r²SCAN shifted to the HSE06 gap+SOC predicts that HgCd4Te5 in R3m has a refractive index at 589 nm (across c) of 3.12 and a refractive index at 589 nm (along c) of 3.19. r²SCAN+rVV10 shifted to the HSE06 gap predicts that orthorhombic Cs2RbAlAs2 in Ibam, #72 has a refractive index at 589 nm (along a) of 3.19, a refractive index at 589 nm (along b) of 2.88 and a refractive index at 589 nm (along c) of 2.95. r²SCAN shifted to the HSE06 gap gives KNaRuF6 in P-31c a refractive index at 589 nm (across c) of 1.50 and a refractive index at 589 nm (along c) of 1.48. r²SCAN shifted to the HSE06 gap gives rhombohedral AgTi2(AsO4)3 in R-3c, #167 a refractive index at 589 nm (across c) of 1.92 and a refractive index at 589 nm (along c) of 1.97.